Computed values

Compound & Space group & Functional & Result \\
\hline
ZrI$_{2}$ & P6$_{3}$/mmc & HSEsol & unit cell volume 181.9 Å³; number of atoms in the cell 6 \\
Zn$_{2}$CdMg$_{3}$Se$_{6}$ & P1 & r2SCAN+rVV10 & unit cell volume (Z = 1) 301.7 Å³ \\
SrO2 & Immm & r2SCAN meta-GGA & unit cell volume 91.26 Å³; number of formula units Z 2 \\
Sr2MnCoO6 & P4/mmm & MACE-MPA-0 (machine-learned potential) & unit cell volume (Z = 1) 117.1 Å³ \\